First-principles data

DFT (PBEsol) predicts that SrMg2V2O8 (R3m, #160) has a unit-cell volume (hexagonal axes) of 478.7 Å³ and a number of formula units Z of 3.
r2SCAN meta-GGA gives Sr2AgGa (R3m, #160) a unit-cell volume (hexagonal axes) of 434.3 Å³, a number of formula units Z of 3 and a volume per atom of 36.19 Å³.
revPBE predicts that CsH2PO4 (P21/m) has a unit-cell volume (16 atoms) of 265.8 Å³.
r2SCAN meta-GGA gives Hf2SnO6 (Cmmm, #65) a unit-cell volume of 447.1 Å³ and a number of atoms in the cell of 36.